Calculated properties

| Formula | Theory | Remark | Total thermal conductivity at 300 K [W/(m K)] | Electronic thermal conductivity at 300 K [W/(m K)] | Vibrational thermal conductivity at 300 K [W/(m K)] |
|---|---|---|---|---|---|
| Cu0.57Y0.43 glass | r²SCAN | a learned potential made the glass; this method failed its lab check | 5.08 | 4.61 | 0.47 |
| amorphous Hf70Cu30 | r²SCAN | a learned potential made the glass; this method failed its lab check | 4.47 | 4.03 | 0.45 |
| Zr0.66Ni0.34 glass | r²SCAN | a learned potential made the glass; this method failed its lab check | 5.13 | 4.52 | 0.61 |
| Ni0.64Si0.36 glass | r²SCAN | a learned potential made the glass; some cells are partly ordered; this method failed its lab check | 5.27 | 4.47 | 0.80 |
| amorphous Zr50Ti31Al19 | r²SCAN | a learned potential made the glass; this method failed its lab check | 4.88 | 4.28 | 0.60 |